Calculated properties

r2SCAN and r2SCAN+rVV10 gives monoclinic InSbSe [Cm] a static relative permittivity of 9.7.
r2SCAN meta-GGA gives cubic perovskite BaRuO3 [Pm-3m] a shear modulus of 100 GPa, a Young modulus of 252 GPa, a transverse contraction ratio of 0.26, a ρ of 7.35 g/cc, a bulk modulus of elasticity of 176 GPa and an elastic anisotropy (universal index) of 0.02.
r2SCAN+rVV10 predicts that monoclinic Y$_6$Sb$_3$As$_2$Se [C2/m] has an optical reflectivity R at 450 nm of 35 %, an optical reflectivity R at 550 nm of 36 %, an optical reflectivity R at 633 nm of 37 % and an optical reflectivity R at 650 nm of 37 %.
r2SCAN+rVV10 gives a film of cubic GeTe(111) on GeSb$_2$Te$_4$(0001) an ideal work of separation (W$_{sep}$) of 0.48 J/m^2 and a minimum interfacial distance of 3.14 Å.
HSE06 hybrid DFT predicts that Rb3Mg2PaSe6 [C2/m] has a calculated E$_g$^dir of 2.88 eV, a calculated E$_{gap}$ with SO coupling of 2.68 eV and a calculated E$_g$^dir (with SOC) of 2.70 eV.
r2SCAN meta-GGA predicts that hexagonal Y$_2$CSe [P6$_3$/mmc] has a band gap E$_g$ neglecting spin-orbit coupling (r2SCAN) of 0.22 eV.
HSE06 hybrid DFT predicts that hexagonal SrPdP [P$\bar{6}$m2] has an E$_{form}$ of -1.11 eV/atom.
r2SCAN meta-GGA predicts that V2PdPt [Cmmm] has a mean imaginary dielectric constant ε₂ due to interband transitions at wavelengths of 800 to 2500 nm of 39.
r2SCAN+SOC predicts that orthorhombic CuHg$_2$InS$_4$ [Pmn2$_1$] (remark: The undoped crystal's own electrons and holes change the coefficient by 10 μV/K or more up to 10¹⁹ per cm³ at 300 K, up to 10²⁰ at 600 K and up to 10²⁰ at 900 K, and the second set's often at heavier doping and lower temperature too. Those values, of which some even have their sign reversed, hang on the gap, and on giving electrons and holes the same relaxation time. r2SCAN usually makes a gap too narrow. HSE06 gives these bands a gap of 0.73 eV) has an intrinsic σ/τ along the a axis at 300 K of 0.57 ×10¹⁸ per Ω m s, an intrinsic σ/τ along the a axis at 600 K of 1.6 ×10¹⁸ per Ω m s, an intrinsic σ/τ along the a axis at 900 K of 3.1 ×10¹⁸ per Ω m s, a b-axis electrical conductivity per relaxation time σ/τ of the undoped material at 300 K of 0.60 ×10¹⁸ per Ω m s, a b-axis electrical conductivity per relaxation time σ/τ of the undoped material at 600 K of 1.7 ×10¹⁸ per Ω m s and a b-axis electrical conductivity per relaxation time σ/τ of the undoped material at 900 K of 3.2 ×10¹⁸ per Ω m s.
r2SCAN meta-GGA gives orthorhombic ScRu$_2$B$_3$ [Cmcm] a shear modulus of 156 GPa, a Young modulus of 390 GPa, a transverse contraction ratio of 0.25, a ρ of 7.35 g/cc, a bulk modulus of elasticity of 257 GPa and an elastic anisotropy (universal index) of 0.05.
a dielectric-dependent hybrid+SOC gives LaAlO3/BiGaO3 on BiGaO3(001) (remark: this method failed a lab check: barrier for electrons) a conduction band lineup (BiGaO$_3$ measured from LaAlO$_3$) of -1.195 eV.
r2SCAN meta-GGA gives tetragonal NbW$_3$ [P4/mmm] a resistivity–mean free path product along the worst axis of 11.0 ×10⁻¹⁶ Ω m².
DFT (PBEsol) gives orthorhombic CaAu$_5$Pb$_2$ [Immm] a bulk modulus of 73 GPa.
r2SCAN meta-GGA predicts that orthorhombic BaRh [Pnma] has a reflection dip wavelength λ$_{dip}$ of 460 nm and a reflectance at the dip of 48 %.
r2SCAN meta-GGA gives tetragonal La$_2$Ni$_3$IrSn$_4$ [P$\bar{4}$m2] a volume dependence of the magnetic moment, ∂ln m/∂ln V of 2.78 and a bulk modulus of elasticity of 106 GPa.
HLE16 predicts that orthorhombic LiGaSeS [I2$_1$2$_1$2$_1$] (+1.5% biaxial strain parallel to (001)) has an average high-frequency dielectric constant of 4.245 and a mean long-wavelength refractive index of 2.060.
Measurements on AlO(OH) (boehmite, Cmcm) find a formation enthalpy of -996.4 kJ/mol (298.15 K). r2SCAN meta-GGA predicts that AlO(OH) [Pmn21] has an E$_{form}$ of -2.47 eV/atom.
r2SCAN meta-GGA predicts that SrSc5Al3 [P63/mcm] has a Sc 3d orbital occupancy per atom of 1.8, a band center ε_3d − E$_F$ of occupied Sc states of -1.19 eV, an Al 3p orbital occupancy per atom of 2.9 and a band center ε_3p − E$_F$ of occupied Al states of -1.64 eV.
r2SCAN meta-GGA predicts that K3CaCd2F9 [P-3m1] has a Bader partial charge averaged over K sites of 0.91 e, a Bader partial charge averaged over Ca sites of 1.65 e, a Bader partial charge averaged over Cd sites of 1.49 e and a Bader partial charge averaged over F sites of -0.82 e.
AK13 predicts that triclinic SrSbS$_4$ [P$\bar{1}$] has a calculated E$_g$ of 1.50 eV.
r2SCAN+rVV10 gives monoclinic ordered ZnSnSb$_{1.5}$P$_{0.5}$ [C2] (600 K) a lattice thermal conductivity (k$_L$) of 4.7 W m-1 K-1, a monoisotopic lattice thermal conductivity of 4.8 W m-1 K-1, a κ$_{lat}$ (grain size 100 nm) of 2.6 W m-1 K-1, a phonon thermal diffusivity D$_{ph}$ of 3.3 mm²/s, a volumetric heat capacity at constant volume of 1.43 MJ/(m³ K) and a heat-capacity-weighted anharmonic linewidth-to-frequency ratio in percent of 2.1.
HSE06 with independent particles, at long wavelengths gives Zn4Al4Sb3AsTe4 [Pm] (wavelength: 248) a static refractive index (HSE06, independent-particle approximation) of 2.84 and a static-limit birefringence Δn(0) at the HSE06 independent-particle level of 0.017.
r2SCAN meta-GGA gives orthorhombic CaLaFe$_2$O$_6$(010) surface [Pmn2$_1$] (terminated by 2 O, with Ca beneath) a Fe magnetic moment (topmost sites, within atomic spheres) of 2.94 Bohr magnetons.
r2SCAN+U and HSE06 gives triclinic CaY$_2$MoO$_6$ [P1] (remark: signs depend on the cell's orientation) a piezoelectric charge constant (d$_{31}$) of -0.8 pC/N, a piezoelectric charge constant (d$_{32}$) of 2.0 pC/N, a piezoelectric charge constant (d$_{33}$) of -6.0 pC/N, a piezoelectric charge constant (d$_{34}$) of 0.5 pC/N, a piezoelectric charge constant (d$_{35}$) of 2.4 pC/N and a piezoelectric charge constant (d$_{36}$) of -0.2 pC/N.
r2SCAN meta-GGA predicts that tetragonal Ti$_2$Cu [I4/mmm] has an energy width ΔE of the hyperbolic window of 0.00 eV and a mean imaginary dielectric constant ε₂ due to interband transitions at wavelengths of 800 to 2500 nm of 41.
r2SCAN+U predicts that tetragonal MnZrSnO$_6$ [P4$_2$nm] has an average frequency weighted by the Mn partial VDOS of 332 cm^-1, an average frequency weighted by the Zr partial VDOS of 211 cm^-1, an average frequency weighted by the Sn partial VDOS of 205 cm^-1 and an average frequency weighted by the O partial VDOS of 453 cm^-1.
r2SCAN meta-GGA predicts that monoclinic LaMg$_{11}$In [C2/m] has an average Bader volume of La of 30.0 Å3, an average Bader volume of Mg of 15.5 Å3 and an average Bader volume of In of 66.8 Å3.
HSEsol+SOC predicts that NbPt3Al2 [P4/mmm] has a DOS near E$_F$ (about ±0.2 eV) of 0.334 states/eV per atom.
r2SCAN meta-GGA gives monoclinic LaIn$_3$S$_6$ [P2$_1$/m] a band gap pressure coefficient of 75.8 meV/GPa, a calculated V(dE_g/dV) of -5.01 eV, a calculated hydrostatic deformation potential of the lowest direct gap (dE/d ln V) of -4.82 eV and a bulk modulus of elasticity of 66.1 GPa.
r2SCAN+SOC predicts that electrons in PbSO3 [P21/m] has a (PF/τ)_max (300 K) of 12 ×10¹⁰ W/(m K² s), a (PF/τ)_max (600 K) of 27 ×10¹⁰ W/(m K² s) and a (PF/τ)_max (900 K) of 36 ×10¹⁰ W/(m K² s).
r2SCAN meta-GGA gives orthorhombic Ni$_4$AlGe [Pmc2$_1$] a stiffness matrix element C$_{11}$ of 276 GPa, a stiffness matrix element C$_{12}$ of 171 GPa, a stiffness matrix element C$_{13}$ of 134 GPa, a stiffness matrix element C$_{22}$ of 316 GPa, a stiffness matrix element C$_{23}$ of 107 GPa and a stiffness matrix element C$_{33}$ of 315 GPa.
PET-MAD-S 1.6 (machine-learned potential) gives rhombohedral PbHgSSe [R$\bar{3}$m] a lowest zone-centre optic mode frequency (negative when imaginary) of -63.45 cm^-1.